Computed values

r2SCAN+rVV10, with independent particles run on BeY3Ge2 in #62, gap: HSE06, wavelength: 193, period: 100, width: 30, height: 150 finished: film refractive index at 193 nm = 1.64, k (film, λ = 193 nm) = 2.23
r2SCAN with the gap of HSE06, with independent particles run on 3R-RhCuO2, gap: HSE06, wavelength: 193, period: 100, width: 30, height: 150 finished: film refractive index at 193 nm = 1.24, k (film, λ = 193 nm) = 1.56